DFT results

formula; symmetry; method; remark; net magnetic moment per formula unit [μB]
InPt₂Dy₂; P4/mbm; DFT-PBE; 4f moments left out; 0.00
Mn₄ZnNi₃O₁₂; R-3; PBE+U; another spin order may be lower; 6.0